Compound, Symmetry, System, Theory, Remark, Result
film of P6_3/mmc WS2(0001) on 6H SiC(0001)B, -, -, r²SCAN+rVV10, -, work of separation 0.64 J m-2; minimum distance across the interface d_min 2.30 Å; potential step due to the interface dipole -0.34 eV
Tl2Cu2SnS4, Ibam, structure relaxed at the r²SCAN level, TASK, -, computed minimum direct energy gap 1.19 eV
film of P-4m2 Si3Ge(112) [diamond structure (110)] on F-43m GaN(110), -, -, r²SCAN+rVV10, -, work of separation 2.64 J m-2; minimum distance across the interface d_min 1.78 Å; potential step due to the interface dipole 0.716 eV
Y6Ru4ZnCd, P4/mmm, "ε_[001] = -1.5%, uniaxial", r2SCAN meta-GGA, -, average Poisson strain 0.410 %
CuNi3O4, Cmmm, -, r²SCAN+U, without LO-TO splitting, highest Γ-point phonon frequency 541 1/cm
La2VAsO8, I-4m2, -, r2SCAN meta-GGA, -, V/N 15.1 A^3/atom
NaMoO(P2O7), P212121, -, r²SCAN+U, -, distance to the convex hull 4 meV per atom; density 3.30 g/cm3
SrMoSiO5, C2/c, -, r²SCAN+U, without LO-TO splitting, highest Γ-point phonon frequency 900 1/cm
Ta3Pd, Pm-3n, -, EAM (force field), without LO-TO splitting, highest Γ-point phonon frequency 206 1/cm
BaYAuTe2Se, Cmcm, free holes, HSE06 with spin–orbit coupling, -, maximum power factor per unit relaxation time (PF/τ) at room temperature 2.9 ×10¹⁰ W/(m K² s); maximum power factor per unit relaxation time (PF/τ) at 600 K 9.7 ×10¹⁰ W/(m K² s); maximum power factor per unit relaxation time (PF/τ) at 900 K 18 ×10¹⁰ W/(m K² s)
TiVMoIr, F-43m, -, r2SCAN meta-GGA, -, K0 248 GPa
Mg2Cd2HgTe5, Imm2, -, r²SCAN+SOC, -, formation energy from the elements -0.68 eV per atom
film of Pm-3m Sc3InN(100) on P2_1/c LaVO4(001), -, -, r²SCAN+rVV10, -, minimum distance across the interface d_min 1.92 Å; potential step due to the interface dipole -0.673 eV
Hf2ZnGa, Amm2, -, r2SCAN meta-GGA, -, density of states N(E) averaged over approximately EF ± 0.2 eV 0.633 states/eV per atom; ⟨vF⟩ 4.751 10⁵ m/s; ħω_p (directional average) 4.901 eV; ⟨ρλ⟩ (orientational average) 11.26 10⁻¹⁶ Ω m²
Zr2TaC2, C2/c, (11-1)-oriented surface, r2SCAN meta-GGA, -, γ_surf 2.36 J m-2
TlCu2ZrF8, C2/m, -, r²SCAN+U, -, Vzz(Zr) -2.80 ×10²¹ V/m²; zirconium electric field gradient (EFG) asymmetry parameter 0.01; magnitude of the Zr quadrupole coupling constant 11.9 MHz; highest NQR transition frequency for Zr 3.57 MHz